Computed values

With r2SCAN shifted to the HSE06 gap, we obtain for AgCuF3 [No. 12] a static index of refraction (electronic only) of 1.77, a high-frequency dielectric constant ε∞ of 3.14, a 589 nm refractive index of 1.83, an optical anisotropy Δn in the long-wavelength limit of 0.172, a birefringence at a wavelength of 589 nm of 0.229 and an Abbe number of 14.
With r2SCAN with the coupling to phonons, we obtain for Hf5VC6 [No. 12] a linear specific heat coefficient at the r2SCAN level of 10.75 mJ/(mol K²).
Calculations on LiMgHgBi [No. 216] with WC yield a minimum optical phonon frequency ω_min at the Γ point (imaginary modes negative) of 66.62 1/cm.
Calculations on LaSc [No. 123] with r2SCAN yield an imaginary dielectric function ε2 (interband only) at 3 eV of 16 and an imaginary dielectric function ε2 (interband only) at 5 eV of 4.1.
Calculations on MoSi3C4 [No. 38] (pressurized to 6 GPa) with LDA yield a calculated VBM–CBM gap of 0.0 eV.
Calculations on GdOCl [P4/nmm] (+1.5% uniaxial strain along [001]) with HSE06 yield a largest atomic spin magnetic moment of 6.847 μ_B.
Calculations on CaAg2Zn4 [I4/mmm] with r2SCAN yield a number of electrons in occupied 4d states per Ag atom of 9.9, an occupied Ag 4d band center relative to the Fermi level of -5.12 eV, a number of electrons in occupied 3d states per Zn atom of 10 and an occupied Zn 3d band center relative to the Fermi level of -7.53 eV.
With r2SCAN with HSE06 band edges, we obtain for the point defect Al_Zn in Mg2ZnN2 [No. 139] a ZPL for capture of a valence-band hole (initial charge state 0) of 0.89 eV and a classical hole capture barrier (q = 0) of 0.05 eV.
With r2SCAN, we obtain for BaMg2Ga [No. 63] an electronic density of states at the Fermi level N(EF) of 0.58 per eV per atom.
Calculations on La2AlRhO6 [Fm-3m] with r2SCAN yield a stiffness coefficient c11 of 399 GPa, a stiffness coefficient c12 of 113 GPa and a stiffness coefficient c44 of 73.6 GPa.
With r2SCAN, we obtain for N-phase sodium niobate a dominant Raman mode frequency of 234 1/cm, a percentage contribution of the strongest mode to the total integrated Raman intensity of 18, an absolute Raman scattering efficiency of the strongest line of 1400 ×10⁻⁹ per cm per sr, a Raman scattering efficiency dS/dΩ summed over all modes of 7800 ×10⁻⁹ per cm per sr and an average high-frequency dielectric constant ε∞ of 4.77.
Calculations on K2CdGeO4 [No. 29] with r2SCAN+rVV10 yield a cell volume per atom of 16 Å^3/atom.